Calculations on Cs2NiH6 (space group Fm-3m, #225) with r2SCAN shifted to the HSE06 gap yield an onset of direct absorption at 10 per μm of 4.98 eV, a direct absorption at 589 nm of 0.00 per μm and an efficiency of an ideal solar cell 0.5 μm thick by direct absorption of 0.0 %.
Calculations on Na4HF3 (space group Pm-3m) with r2SCAN shifted to the HSE06 gap yield an onset of direct absorption at 10 per μm of 7.04 eV, a direct absorption at 589 nm of 0.00 per μm and an efficiency of an ideal solar cell 0.5 μm thick by direct absorption of 0.0 %.
With r2SCAN shifted to the HSE06 gap, we obtain for Ba2ScPaO6 (space group Fm-3m) an onset of direct absorption at 10 per μm of 6.14 eV, a direct absorption at 589 nm of 0.00 per μm and an efficiency of an ideal solar cell 0.5 μm thick by direct absorption of 0.0 %.
Calculations on Rb(O2)F2 (space group P-1) with r2SCAN+rVV10 shifted to the HSE06 gap yield an onset of direct absorption at 10 per μm of 2.36 eV, a direct absorption at 589 nm of 0.00 per μm and an efficiency of an ideal solar cell 0.5 μm thick by direct absorption of 14.7 %.
With r2SCAN shifted to the HSE06 gap + spin-orbit coupling, we obtain for KSrIrH6 (space group F-43m, #216) an onset of direct absorption at 10 per μm of 5.51 eV, a direct absorption at 589 nm of 0.00 per μm and an efficiency of an ideal solar cell 0.5 μm thick by direct absorption of 0.0 %.
Calculations on CsLi3Ca4Br12 (space group Im-3, #204) with r2SCAN+rVV10 shifted to the HSE06 gap yield an onset of direct absorption at 10 per μm of 6.32 eV, a direct absorption at 589 nm of 0.00 per μm and an efficiency of an ideal solar cell 0.5 μm thick by direct absorption of 0.0 %.
Calculations on Rb4PbU3O12 (space group Im-3m, #229) with r2SCAN shifted to the HSE06 gap yield an onset of direct absorption at 10 per μm of 4.34 eV, a direct absorption at 589 nm of 0.00 per μm and an efficiency of an ideal solar cell 0.5 μm thick by direct absorption of 0.0 %.
Calculations on Tl4Mg3MnF12 (space group Im-3m) with r2SCAN+U shifted to the HSE06 gap yield an onset of direct absorption at 10 per μm of 5.85 eV, a direct absorption at 589 nm of 0.00 per μm and an efficiency of an ideal solar cell 0.5 μm thick by direct absorption of 0.0 %.
Calculations on Ba2PbPuO6 (space group Fm-3m) with r2SCAN shifted to the HSE06 gap yield an onset of direct absorption at 10 per μm of 3.60 eV, a direct absorption at 589 nm of 0.00 per μm and an efficiency of an ideal solar cell 0.5 μm thick by direct absorption of 4.5 %.
With r2SCAN shifted to the HSE06 gap, we obtain for boron nitride (space group F-43m, #216) an onset of direct absorption at 10 per μm of 10.60 eV, a direct absorption at 589 nm of 0.00 per μm and an efficiency of an ideal solar cell 0.5 μm thick by direct absorption of 0.0 %.
Calculations on Tb3Fe5O12 garnet with r2SCAN+U shifted to the HSE06 gap yield an onset of direct absorption at 10 per μm of 4.14 eV, a direct absorption at 589 nm of 0.00 per μm and an efficiency of an ideal solar cell 0.5 μm thick by direct absorption of 0.2 %.
With r2SCAN shifted to the HSE06 gap, we obtain for Sr6Ir5O15 (space group R32, #155) an onset of direct absorption at 10 per μm of 1.90 eV and an efficiency of an ideal solar cell 0.5 μm thick by direct absorption of 25.7 %.
Calculations on Fr2NaTbBr6 (space group Fm-3m, #225) with r2SCAN+rVV10 shifted to the HSE06 gap yield an onset of direct absorption at 10 per μm of 5.82 eV, a direct absorption at 589 nm of 0.00 per μm and an efficiency of an ideal solar cell 0.5 μm thick by direct absorption of 0.0 %.
With r2SCAN shifted to the HSE06 gap, we obtain for Ba2PaIrO6 (space group Fm-3m) an onset of direct absorption at 10 per μm of 3.86 eV, a direct absorption at 589 nm of 0.00 per μm and an efficiency of an ideal solar cell 0.5 μm thick by direct absorption of 1.3 %.
With r2SCAN+rVV10 shifted to the HSE06 gap, we obtain for Cs2CuScCl6 (space group Fm-3m, #225) an onset of direct absorption at 10 per μm of 4.38 eV, a direct absorption at 589 nm of 0.00 per μm and an efficiency of an ideal solar cell 0.5 μm thick by direct absorption of 0.2 %.
With r2SCAN+rVV10 shifted to the HSE06 gap, we obtain for Cs2NaDyCl6 (space group Fm-3m) an onset of direct absorption at 10 per μm of 6.92 eV, a direct absorption at 589 nm of 0.00 per μm and an efficiency of an ideal solar cell 0.5 μm thick by direct absorption of 0.0 %.